Computed values

We ran MACE-MPA-0 (machine-learned potential) on MgWCo4Ga2 (P4/mmm) and found that its unit cell volume (8 atoms) is 101.5 Å³.
When ScFe4Ga (F-43m) is calculated with r2SCAN, the unit cell volume (Z = 4) is 331.0 Å³.
When Ni8Pd3As4 (Fm-3m) is calculated with r2SCAN, the unit cell volume is 1483 Å³ and the number of atoms in the cell is 120.
When Nb2S (P4/nmm) is calculated with r2SCAN+rVV10+SOC, the volume of the conventional unit cell is 102.7 Å³, the number of formula units Z is 2 and the volume per atom is 17.12 Å³.